Calculated properties

At the r2SCAN level, Hf6Co7Ga16 [Fm-3m, No. 225] shows a sizes of spin moments (with spin-orbit coupling, Co) of 0.63 μB and a net spin moment (with spin-orbit coupling) of 3.83 μB per formula unit.
At the r2SCAN+rVV10 level, BaGdAgPo3 [Cmcm, No. 63] shows a sizes of spin moments (with spin-orbit coupling, Gd) of 7.01 μB.
At the r2SCAN+U level, BiMnO4 [Cmcm, No. 63] shows a sizes of spin moments (with spin-orbit coupling, Mn) of 1.56 μB.
According to r2SCAN+rVV10, Rb2KAmCl6 [R-3m, No. 166] has a sizes of spin moments (with spin-orbit coupling, Am) of 5.52 μB and a net spin moment (with spin-orbit coupling) of 5.83 μB per formula unit.